DFT results

## MgTiCl6 (P3)
MS2 results
remark: doubtful: it includes the strain energy of another functional's geometry
relative energy E_rel (reference: R-3 ordering): 26.43 meV/atom